We ran HSE06@PBE on orthorhombic rubidium hexafluorotantalate in Cmme (at a pressure of 2.5 GPa) and found that its calculated direct band gap is 6.927 eV.
When a copper-on-mercury antisite in orthorhombic CuHg2AlTe4 in Pmn2_1 (defect formation energy minimized over growth conditions) is calculated with r2SCAN+rVV10 with HSE06 band edges, the formation energy with the Fermi level at midgap is -0.04 eV.
When tetragonal cadmium gallate in P-42m (+2.4% (001) biaxial strain) is calculated with DFT (r2SCAN), the min. optical phonon freq. at Γ (imag. as negative) is 91.24 1/cm, the average high-frequency dielectric constant is 3.579 and the direction-averaged n(0) is 1.892.
We ran r2SCAN+rVV10 with HSE06 band edges on bismuth-site oxygen in cubic Sr3BiN in Pm-3m (defect formation energy minimized over growth conditions) and found that its formation energy with the Fermi level at midgap is 2.54 eV.
When TiGeSi in Fdd2 is calculated with DFT-PBEsol, the total magnetic moment per atom is 0.00 μB per atom.
We ran r2SCAN+rVV10 on monoclinic Al2GeBr8 in C2/m and found that its hole effective mass mh* at 12° from the (100) normal is 2.1 m_e, its hole effective mass along [010] is 4.9 m_e and its m* of holes at 12° from the c-axis is 8.2 m_e.
When Ca8Cu2Zn in Cm is calculated with DFT (r2SCAN), the principal EFG component Vzz at the Cu site is -1.65 ×10²¹ V/m², the quadrupole asymmetry parameter for copper is 0.55, the Cu quadrupolar coupling magnitude is 8.80 MHz, the highest NQR transition frequency for Cu is 4.62 MHz, the principal EFG component Vzz at the Zn site is -1.19 ×10²¹ V/m² and the quadrupole asymmetry parameter for zinc is 0.13.
When ScTiAl2 in P4/mmm is calculated with DFT (r2SCAN), the ħω_p is 4.37 eV, the vF,rms is 4.06 ×10⁵ m/s, the ρ0 × λ is 11.6 ×10⁻¹⁶ Ω m², the ωp,min is 4.16 eV, the Drude plasma energy (maximum over directions) is 4.47 eV and the resistivity scaling figure of merit ρλ for the best axis is 11.3 ×10⁻¹⁶ Ω m².
We ran DFT (r2SCAN) on Ta3Mo in Pmma and found that its density of states at the Fermi level with spin-orbit coupling is 0.88 per eV per atom.
We ran r2SCAN+rVV10 on RhAuBi4 in P4/mmm and found that its average volume per atom is 26.4 Å^3/atom.
When triclinic Bi3SbNb4O16 in P1 is calculated with hybrid DFT (HSE06) (remark: doubtful: it includes the strain energy of another functional's geometry), the ΔH_mix relative to BiNbO4 (P-1) and SbNbO4 (P-1) is -1.828 meV per atom.
When HfTa2AlC4 in P1 (P1 order with 50% unlike pairs) is calculated with PET-MAD-S 1.6 (machine-learned potential), the average volume per atom is 11.1 Å^3/atom.
We ran r2SCAN+rVV10 on monoclinic Ba3In2P4 in C2/c and found that its electron density-of-states effective mass is 1.6 m_e, its conduction band effective density of states Nc at room temperature is 4.9e+19 per cm³, its spacing of the two lowest CBs is 0.00 eV, its hole effective mass mh* is 0.58 m_e, its density-of-states mass md* for holes is 0.70 m_e and its valence band effective density of states Nv at room temperature is 1.5e+19 per cm³.
We ran DFT (r2SCAN) on orthorhombic K2Hf2O5 in Pnna and found that its electron density-of-states effective mass is 2.5 m_e, its conduction band effective density of states Nc at room temperature is 1e+20 per cm³, its spacing of the two lowest CBs is 0.00 eV, its hole effective mass mh* is 5.6 m_e, its density-of-states mass md* for holes is 13 m_e and its valence band effective density of states Nv at room temperature is 1.2e+21 per cm³.
When NaHg2TcO4 in I-4m2 is calculated with r2SCAN+rVV10, the occupation n_5d per Hg atom is 10, the occupied Hg 5d band center relative to the valence band maximum is -4.79 eV, the occupation n_4d per Tc atom is 4.2, the occupied Tc 4d band center relative to the valence band maximum is -6.35 eV, the occupation n_2p per O atom is 4.7 and the occupied O 2p band center relative to the valence band maximum is -3.94 eV.
We ran r2SCAN+rVV10 on La2SbSe5 in Pbam and found that its Im ε_inter at ħω = 0.5 eV is 2.9, its Im ε_inter at ħω = 0.75 eV is 2.9, its Im ε_inter at ħω = 1 eV is 3.8, its Im ε_inter at ħω = 1.25 eV is 7.1, its Im ε_inter at ħω = 1.5 eV is 5.5 and its Im ε_inter at ħω = 2 eV is 8.6.
When triclinic Ag4NiF7 in P-1 is calculated with r2SCAN+U, the elastic constant C24 is -6.2 GPa, the elastic constant C25 is 3.0 GPa, the elastic constant C26 is -9.7 GPa, the elastic constant C34 is -12.6 GPa, the elastic constant C35 is 7.9 GPa and the elastic constant C36 is -5.1 GPa.
We ran r2SCAN+rVV10 on amorphous indium-germanium-selenium-sulfur (11 at.% In, 48 at.% Ge, 16 at.% Se and 25 at.% S) (remark: a learned potential made the glass) and found that its volumetric mass density is 4.666 g/cm³, its Young's modulus is 44.808 GPa, its mean coordination number is 3.297, its mean bond distance is 2.500 Å and its energy of formation ΔEf is -0.166 eV/atom.
We ran DFT (r2SCAN) on orthorhombic Zr2Ni3 in Fdd2 and found that its Im ε_inter at ħω = 0.5 eV is 89, its Im ε_inter at ħω = 0.75 eV is 56, its Im ε_inter at ħω = 1 eV is 39, its Im ε_inter at ħω = 1.25 eV is 37, its Im ε_inter at ħω = 1.5 eV is 32 and its Im ε_inter at ħω = 2 eV is 30.
We ran r2SCAN and r2SCAN+rVV10 on rhombohedral BaSrTe2 in R-3m and found that its high-frequency dielectric constant ε∞ is 5.40, its ε_ionic is 5.29, its refractive index (RI) is 2.32, its refractive index anisotropy (Δn) is 0.003, its normal-incidence reflectance below the band gap is 0.159 and its optical polarizability is 22.7 Å³ per formula unit.
When the 119Sn Mössbauer spectrum of Sn2Ge2O7 in P-1 is calculated with DFT (r2SCAN), the site-averaged isomer shift δIS (CaSnO3 or SnO2 reference) is 1.91 mm/s.
We ran DFT (r2SCAN) on orthorhombic TaNbN2 in Pmm2 (2/2 SL) and found that its calculated bandgap is 0.00 eV.
When monoclinic AuSn2Se4 in Cc is calculated with r2SCAN+rVV10, the shear modulus of elasticity is 16.1 GPa, the Young's modulus is 43.4 GPa, the Poisson's ratio is 0.35, the ρ_calc is 6.96 g/cm³, the bulk modulus B is 45.1 GPa and the universal elastic anisotropy index is 1.0.
When trigonal Cu2Zn2Ga in P3m1 is calculated with DFT (r2SCAN), the shear modulus of elasticity is 54 GPa and the Young's modulus is 140 GPa.